{"formula": "CsCl-type NdZn(100)/α-SrTa2O6(001) junction", "xc": "r2SCAN+rVV10", "shortest nearest-neighbor distance across the interface [Å]": 2.36, "potential step due to the interface dipole [eV]": -0.16}
{"formula": "Y2MgSnO6", "sg": "R3, #146", "xc": "DFT (r2SCAN)", "compression modulus [GPa]": 132}
{"formula": "RbCa2Cl5", "sg": "Immm", "xc": "hybrid DFT (HSE06)", "calculated bandgap energy [eV]": 6.24}
{"formula": "BaAg2Ga", "sg": "P63/mmc", "xc": "DFT (r2SCAN)", "volume [Å³/atom]": 26.6}
{"formula": "PuRhAsH", "sg": "P4/nmm, #129", "xc": "DFT (r2SCAN)", "⟨V_Bader⟩(Pu) [Å³]": 19.4, "⟨V_Bader⟩(Rh) [Å³]": 16.4, "⟨V_Bader⟩(As) [Å³]": 18.3, "⟨V_Bader⟩(H) [Å³]": 6.5}
{"formula": "Zn4MnS5", "sg": "Cm, #8", "case": "(510) face, top layer Zn4MnS5, then Zn4MnS5, from the bulk band edges", "xc": "hybrid DFT (HSE06)", "surface ionisation energy [eV]": 6.65}
{"formula": "ordered Mg0.6Zn0.4O", "sg": "R-3m, #166", "xc": "DFT (r2SCAN)", "net magnetization [μ_B/atom]": 0.00}
{"formula": "La3CoAg2", "sg": "Cmmm", "xc": "DFT (r2SCAN)", "Ag 4d PDOS per atom integrated over occupied states": 9.8, "Ag 4d-band center vs. E_F (occupied states) [eV]": -5.01}
{"formula": "purple plague (AuAl2)", "case": "+1.2% isotropic strain within the (001) plane", "xc": "EAM (force field)", "wavenumber of the lowest-lying optical phonon at the Brillouin zone centre (negative if imaginary) [cm⁻¹]": 166.4}
{"formula": "2H-WSe2", "case": "Br_{Se}", "xc": "hybrid DFT (HSE06)", "ε(0/+1) − E_v [eV]": 1.28, "E_c − ε(0/+1) [eV]": 0.24}
{"formula": "CuPt2ScO6", "sg": "P-1, #2", "xc": "DFT (r2SCAN)", "mass per unit volume [g/cm3]": 8.85, "decomposition energy ΔE_d (compound minus competing phases) [meV/atom]": 19, "cohesion energy [eV/atom]": 5.10}
{"formula": "Ba3YMo2O9", "sg": "C2/m", "xc": "hybrid DFT (HSE06)", "calculated direct band gap [eV]": 1.24}